We ran r2SCAN on the orthorhombic Co$_2$Ge$_3$Ho$_3$(001) surface (space group Cmcm) (HoGe termination above Ho) and found that its E$_{vac}$ − E$_F$ is 3.18 eV. When the (001) surface of AuSn4 (space group I41/a) (ending in 2 Sn over 2 Sn) is calculated with r2SCAN, the E$_{vac}$ − E$_F$ is 4.13 eV.